DFT results

Compound, Space group, Theory, "ω_p,a [eV]", Intraband plasma frequency for b-axis polarisation [eV], c-axis plasma frequency [eV]
BaNb3O6, P-62m, r2SCAN meta-GGA, 2.37, 2.37, 0.09